{"compound": "Y3Zr3Sb2As4", "space_group": "P-1, No. 2", "method": "PET-MAD-S 1.6 (machine-learned potential)", "modulus of rigidity (Hill average) [GPa]": 54.69, "E_Hill [GPa]": 135.7, "Γ-point frequency of the computational cell's topmost phonon branch [1/cm]": 239.8, "mixing enthalpy with respect to R-3m YZrSb2 and R-3m YZrAs2 [meV/atom]": 8.975, "Poisson's ratio (Voigt–Reuss–Hill average)": 0.240, "longitudinal acoustic velocity (polycrystalline average) [km/s]": 5.034}
{"compound": "La4Pd5Cu2 intermetallic", "space_group": "P2/m, No. 10", "method": "r2SCAN", "unscreened Drude plasma energy [eV]": 2.90, "position of the lowest plasmon resonance [eV]": 10.45, "opaque-surface solar absorptance α_sol [%]": 48, "daylight transmittance of a 10 nm film [%]": 33, "energy width ΔE of the hyperbolic window [eV]": 0.00, "average interband dielectric loss factor ε″ over the 800–2500 nm band": 30}
{"compound": "Ag2Ga2Se3S", "space_group": "C2", "system": "Bi on Se's site", "method": "the study of a defect (r²SCAN, against HSE06's band edges)", "mid-gap defect formation energy in the most favourable chemical-potential limit [eV]": 1.59}
{"compound": "Ca8AsP5", "space_group": "I-4", "method": "r2SCAN", "Im ε_inter at ħω = 3 eV": 7.8, "Im ε_inter at ħω = 5 eV": 8.1}
{"compound": "Fe3Co intermetallic", "space_group": "P4/nmm, No. 129", "method": "r2SCAN", "unscreened Drude plasma energy [eV]": 6.37, "smallest principal value of unscreened ħω_p [eV]": 6.15, "position of the lowest plasmon resonance [eV]": 7.03, "localised surface plasmon Q factor (−ε_1/ε_2) for 633 nm light": 0.12, "opaque-surface solar absorptance α_sol [%]": 38, "daylight transmittance of a 10 nm film [%]": 25}
{"compound": "W2Ir3Zn intermetallic", "space_group": "P4/mmm, No. 123", "method": "MS-PBEl", "remark": "doubtful", "density of states within about 0.4 eV of the Fermi energy [states/eV per atom]": 0.458}
{"compound": "Sr3EuRhO6", "space_group": "R-3c", "system": "151Eu Mössbauer spectrum", "method": "r2SCAN", "europium isomer shift referenced to EuF3 [mm/s]": 0.7}
{"compound": "Si/Si0.75Ge0.25(001) heterojunction with Br incorporated interstitially at the interface", "system": "at a coverage of 1.66 × 10¹⁴ atoms cm⁻²", "method": "r2SCAN", "remark": "the alloy is an ordered stand-in", "interstitial energy in the Si0.75Ge0.25 interior with respect to the main interface site [eV]": 0.00, "ΔE (main interface site → interfacial interstitial site) [eV]": 0.00, "interstitial energy in the silicon interior with respect to the main interface site [eV]": 0.04}